Simulation summary

Compound, Symmetry, System, Method, Result
FeCo2, Cmcm, -, r²SCAN, field gradient Vzz (Fe) 1.19 ×10²¹ V/m²; field gradient's asymmetry (Fe) 0.07
SrMg2H6, P-31m, "-2.25% biaxial strain in the (11-20) plane, other dimensions held", HSE06, lowest optical phonon at the zone centre (negative if imaginary) 79.43 cm⁻¹
CdZrNi2, P4/mmm, -, GAM, volume 16.6 Å³/atom
BiFeO3(11-20)/rhombohedral BaTiO3(11-20) heterostructure, -, -, r2SCAN+rVV10 with HSE06 band edges, valence offset (film less substrate) 0.687 eV; conduction offset (film less substrate) 0.401 eV
Os3As2, P-3m1, -, optB88-vdW, elastic constant C33 248.8 GPa; elastic constant C44 73.92 GPa; Poisson's ratio (Hill average) 0.370; longitudinal speed of sound in a polycrystal 4.420 km/s; transverse speed of sound in a polycrystal 2.008 km/s; elastic Debye temperature 267.3 K
Ta6FeGa2, P-62m, -, r²SCAN, volume 16.4 Å³/atom
Ni9AlSb2, P4/mmm, -, r²SCAN, quadrupole coupling size (Sb) 31.5 MHz; highest NQR line (Sb) 9.46 MHz
BaB12H12, P31c, electrons, HSE06+SOC, "highest power factor over relaxation time (with a coefficient of at least 100 microvolt per K, 300 K) 6.4 ×10¹⁰ W/(m K² s)"